According to r²SCAN+rVV10, YSb3S6 (P21/m) (at 300 K) has a cubic-to-harmonic force ratio in percent at classical thermal displacements of 18, a four-phonon percentage of the total scattering rate of heat-carrying phonons of 12 and a coherences' conductivity κC as a percentage of total lattice thermal conductivity of 15.
According to r²SCAN, BaVN2 (Cmce) (at 300 K) has a cubic-to-harmonic force ratio in percent at classical thermal displacements of 15, a four-phonon percentage of the total scattering rate of heat-carrying phonons of 8 and a coherences' conductivity κC as a percentage of total lattice thermal conductivity of 7.
According to r²SCAN+rVV10, BaSrMgSbAs (Cmc21) (at 300 K) has a cubic-to-harmonic force ratio in percent at classical thermal displacements of 18, a four-phonon percentage of the total scattering rate of heat-carrying phonons of 5 and a coherences' conductivity κC as a percentage of total lattice thermal conductivity of 4.
At the r²SCAN level, Ti3Si (P42/n) (at 300 K) shows a cubic-to-harmonic force ratio in percent at classical thermal displacements of 14, a four-phonon percentage of the total scattering rate of heat-carrying phonons of 4 and a coherences' conductivity κC as a percentage of total lattice thermal conductivity of 4.
At the r²SCAN+rVV10 level, matlockite-type BaIF (P4/nmm) (at 600 K) shows a cubic-to-harmonic force ratio in percent at classical thermal displacements of 28, a four-phonon percentage of the total scattering rate of heat-carrying phonons of 23 and a coherences' conductivity κC as a percentage of total lattice thermal conductivity of 13.
At the r²SCAN+U level, orthoferrite TmFeO3 (at 600 K) shows a cubic-to-harmonic force ratio in percent at classical thermal displacements of 20, a four-phonon percentage of the total scattering rate of heat-carrying phonons of 18 and a coherences' conductivity κC as a percentage of total lattice thermal conductivity of 26.
According to r²SCAN, SrB5O7F3 (Cmc21) (at 300 K) has a cubic-to-harmonic force ratio in percent at classical thermal displacements of 12.
According to r²SCAN, lanthanum hafnium oxide (La2HfO5) (Cmcm) (at 600 K) has a cubic-to-harmonic force ratio in percent at classical thermal displacements of 21, a four-phonon percentage of the total scattering rate of heat-carrying phonons of 13 and a coherences' conductivity κC as a percentage of total lattice thermal conductivity of 18.
At the r²SCAN level, PdSi4P4 (P1) (at 300 K) shows a cubic-to-harmonic force ratio in percent at classical thermal displacements of 16, a four-phonon percentage of the total scattering rate of heat-carrying phonons of 3 and a coherences' conductivity κC as a percentage of total lattice thermal conductivity of 1.
According to r²SCAN+rVV10, TeO2 (P-1) (at 300 K) has a cubic-to-harmonic force ratio in percent at classical thermal displacements of 14, a four-phonon percentage of the total scattering rate of heat-carrying phonons of 7 and a coherences' conductivity κC as a percentage of total lattice thermal conductivity of 16.
At the r²SCAN level, SrSi2O5 (Cmce) (at 300 K) shows a cubic-to-harmonic force ratio in percent at classical thermal displacements of 11, a four-phonon percentage of the total scattering rate of heat-carrying phonons of 6 and a coherences' conductivity κC as a percentage of total lattice thermal conductivity of 8.
According to r²SCAN, strontium aluminum sulfide (SrAl4S7) (Pmn21) (at 600 K) has a cubic-to-harmonic force ratio in percent at classical thermal displacements of 24, a four-phonon percentage of the total scattering rate of heat-carrying phonons of 23 and a coherences' conductivity κC as a percentage of total lattice thermal conductivity of 49.
According to r²SCAN, Co2GeS4 (Fd-3m) (at 600 K) has a cubic-to-harmonic force ratio in percent at classical thermal displacements of 29, a four-phonon percentage of the total scattering rate of heat-carrying phonons of 7 and a coherences' conductivity κC as a percentage of total lattice thermal conductivity of 19.
According to r²SCAN+U+rVV10, FeIrBr6 (P-31c) (at 300 K) has a cubic-to-harmonic force ratio in percent at classical thermal displacements of 18, a four-phonon percentage of the total scattering rate of heat-carrying phonons of 7 and a coherences' conductivity κC as a percentage of total lattice thermal conductivity of 3.
At the r²SCAN level, NiPd3Si4 (P21/m) (at 600 K) shows a cubic-to-harmonic force ratio in percent at classical thermal displacements of 27, a four-phonon percentage of the total scattering rate of heat-carrying phonons of 10 and a coherences' conductivity κC as a percentage of total lattice thermal conductivity of 13.
At the r²SCAN level, BaCu2SiSeS3 (P1) (at 300 K) shows a cubic-to-harmonic force ratio in percent at classical thermal displacements of 21, a four-phonon percentage of the total scattering rate of heat-carrying phonons of 17 and a coherences' conductivity κC as a percentage of total lattice thermal conductivity of 19.
According to r²SCAN, praseodymium lutetium oxide (PrLuO3) (Pnma) (at 300 K) has a cubic-to-harmonic force ratio in percent at classical thermal displacements of 15, a four-phonon percentage of the total scattering rate of heat-carrying phonons of 21 and a coherences' conductivity κC as a percentage of total lattice thermal conductivity of 19.
At the r²SCAN+rVV10 level, Sr2GeTe2S2 (P21/m) (at 300 K) shows a cubic-to-harmonic force ratio in percent at classical thermal displacements of 20, a four-phonon percentage of the total scattering rate of heat-carrying phonons of 16 and a coherences' conductivity κC as a percentage of total lattice thermal conductivity of 21.
At the r²SCAN+rVV10 level, AgCuCdGeSe4 (I-4) (at 300 K) shows a cubic-to-harmonic force ratio in percent at classical thermal displacements of 23, a four-phonon percentage of the total scattering rate of heat-carrying phonons of 30 and a coherences' conductivity κC as a percentage of total lattice thermal conductivity of 11.
At the r²SCAN level, La2MnN3 (Immm) (at 300 K) shows a cubic-to-harmonic force ratio in percent at classical thermal displacements of 13, a four-phonon percentage of the total scattering rate of heat-carrying phonons of 4 and a coherences' conductivity κC as a percentage of total lattice thermal conductivity of 2.
At the r²SCAN level, BaBiBO4 (P21/m) (at 300 K) shows a cubic-to-harmonic force ratio in percent at classical thermal displacements of 14, a four-phonon percentage of the total scattering rate of heat-carrying phonons of 19 and a coherences' conductivity κC as a percentage of total lattice thermal conductivity of 9.
At the r²SCAN+rVV10 level, Ag2MgGeSe4 (I-4) (at 300 K) shows a cubic-to-harmonic force ratio in percent at classical thermal displacements of 23, a four-phonon percentage of the total scattering rate of heat-carrying phonons of 31 and a coherences' conductivity κC as a percentage of total lattice thermal conductivity of 35.
At the r²SCAN+rVV10 level, ZnGeSe2 (P3m1) (at 300 K) shows a cubic-to-harmonic force ratio in percent at classical thermal displacements of 21, a four-phonon percentage of the total scattering rate of heat-carrying phonons of 7 and a coherences' conductivity κC as a percentage of total lattice thermal conductivity of 3.
According to r²SCAN+rVV10, strontium gallium aluminum selenide (SrGaAlSe4) (P4/nbm) (at 600 K) has a cubic-to-harmonic force ratio in percent at classical thermal displacements of 24, a four-phonon percentage of the total scattering rate of heat-carrying phonons of 14 and a coherences' conductivity κC as a percentage of total lattice thermal conductivity of 11.
According to r²SCAN, barium rhodium niobium oxide (Ba2RhNbO6) (Fm-3m) (at 600 K) has a cubic-to-harmonic force ratio in percent at classical thermal displacements of 20, a four-phonon percentage of the total scattering rate of heat-carrying phonons of 8 and a coherences' conductivity κC as a percentage of total lattice thermal conductivity of 10.
According to r²SCAN, barium aluminum nitride (Ba3AlN3) (P63/m) (at 300 K) has a cubic-to-harmonic force ratio in percent at classical thermal displacements of 19, a four-phonon percentage of the total scattering rate of heat-carrying phonons of 9 and a coherences' conductivity κC as a percentage of total lattice thermal conductivity of 8.
At the r²SCAN+U level, CaMg14CoO16 (P4/mmm) (at 300 K) shows a cubic-to-harmonic force ratio in percent at classical thermal displacements of 13 and a four-phonon percentage of the total scattering rate of heat-carrying phonons of 5.
According to r²SCAN+U, trirutile-type NiSb2O6 (at 300 K) has a cubic-to-harmonic force ratio in percent at classical thermal displacements of 13, a four-phonon percentage of the total scattering rate of heat-carrying phonons of 3 and a coherences' conductivity κC as a percentage of total lattice thermal conductivity of 1.
According to r²SCAN, strontium calcium copper oxide (SrCaCuO3) (C2/m) (at 600 K) has a cubic-to-harmonic force ratio in percent at classical thermal displacements of 24, a four-phonon percentage of the total scattering rate of heat-carrying phonons of 9 and a coherences' conductivity κC as a percentage of total lattice thermal conductivity of 16.
According to r²SCAN, Rb6Si2O7 (P21/c) (at 300 K) has a cubic-to-harmonic force ratio in percent at classical thermal displacements of 18.
At the r²SCAN level, wurtzite AlAs (at 300 K) shows a cubic-to-harmonic force ratio in percent at classical thermal displacements of 16, a four-phonon percentage of the total scattering rate of heat-carrying phonons of 20 and a coherences' conductivity κC as a percentage of total lattice thermal conductivity of 0.00.
At the r²SCAN+rVV10 level, Ba2SnTe2S2 (P21/m) (at 300 K) shows a cubic-to-harmonic force ratio in percent at classical thermal displacements of 20, a four-phonon percentage of the total scattering rate of heat-carrying phonons of 16 and a coherences' conductivity κC as a percentage of total lattice thermal conductivity of 14.